compound & symmetry & system & theory & remark & result & experiment \\
\hline
AgPdRhF$_{6}$ & P4$_{2}$nm & - & DFT-r2SCAN & - & net magnetic moment μ 0.00 μB per atom & - \\
Te$_{6}$Se$_{17}$IO$_{6}$ & P1 & - & DFT (LDA) & doubtful & largest atomic spin magnetic moment 0.054 μ_B & - \\
Ag6TaVS8 & P-4m2 & - & r2SCAN+rVV10 and r2SCAN & - & hole Fröhlich parameter α$_{h}$ 0.287; E$_{b}$ (hole polaron) 10 meV; polaron mass for holes 0.81 m_e; mean polar LO phonon energy 36 meV & - \\
Cs2PbMnCl6 & Fm-3m & - & r2SCAN+U+rVV10 & - & calculated VBM–CBM gap 3.50 eV & - \\
GdCu2In & Fm-3m & - & DFT-r2SCAN & - & bulk modulus K 92 GPa & - \\
orthorhombic BaCl2 & Pnma & - & DFT-r2SCAN & - & ρ$_{calc}$ 3.89 g/cc; ΔE vs. competing phases -2876 meV atom⁻¹; E$_{coh}$ 4.49 eV/atom & density = 3.9 g/cm³ (298 K), cohesive energy = 4.51 eV per atom \\
Sc$_{3}$In$_{3}$ZrSe$_{8}$ & R-3m & Sc-on-In antisite (ScIn), in the growth that favours it most & r2SCAN+rVV10 with HSE06 band edges & further charges may be stable & defect formation energy at the valence band maximum (q = +2) 2.18 eV; defect formation energy at the valence band maximum (q = +1) 2.00 eV & - \\
Sn4SeS3 & Pm & - & r2SCAN+rVV10 & - & dE_g/dP -94.9 meV/GPa; calculated dE_g/d ln V 2.87 eV; calculated volume deformation potential of the minimum direct band gap 4.45 eV; modulus of hydrostatic compression 30.2 GPa & - \\
Sr$_{2}$ScBiO$_{6}$ & R-3 & - & MACE-MPA-0+D3(BJ) (machine-learned potential) & - & lowest Γ-point phonon frequency excluding acoustic modes (imaginary reported as negative) -44.46 cm-1 & - \\
RuSi$_{4}$P$_{4}$ & P1 & conduction electrons & HSE06 + SOC & - & maximum power factor divided by relaxation time at room temperature with a Seebeck coefficient magnitude of at least 100 μV/K 11 ×10¹⁰ W/(m K² s) & - \\
Zr$_{2}$Ta$_{3}$C$_{5}$ & I4/mmm & - & DFT-r2SCAN & - & a-axis lattice constant 3.227 angstrom; unit-cell edge length c 22.77 angstrom; ρ$_{calc}$ 11.00 g/cc; mean nearest-neighbour distance 2.231 angstrom; minimum atomic pair distance r$_{min}$ 2.204 angstrom & - \\
Sc2SiCl2 & R-3m & (0001) surface & r2SCAN+D4 & - & specific surface energy 0.09 J/m2 & - \\